{"formula": "C12H8AgN3O3S", "sg": "P-1, #2", "xc": "r²SCAN+rVV10", "mean Bader basin volume (Ag) [Å³]": 20.3, "mean Bader basin volume (C) [Å³]": 10.1, "mean Bader basin volume (O) [Å³]": 15.2, "mean Bader basin volume (N) [Å³]": 10.5, "mean Bader basin volume (H) [Å³]": 5.9, "mean Bader basin volume (S) [Å³]": 22.7}
{"formula": "MgAgF3", "sg": "R-3c, #167", "xc": "r²SCAN", "mean Bader basin volume (Ag) [Å³]": 17.7, "mean Bader basin volume (Mg) [Å³]": 4.4, "mean Bader basin volume (F) [Å³]": 12.5}
{"formula": "Sn2AgLa3", "sg": "Pnma, #62", "xc": "r²SCAN", "mean Bader basin volume (La) [Å³]": 27.7, "mean Bader basin volume (Ag) [Å³]": 26.0, "mean Bader basin volume (Sn) [Å³]": 40.0}
{"formula": "MnCaSe2", "sg": "P-3m1, #164", "xc": "r²SCAN", "mean Bader basin volume (Ca) [Å³]": 13.6, "mean Bader basin volume (Mn) [Å³]": 12.9, "mean Bader basin volume (Se) [Å³]": 33.0}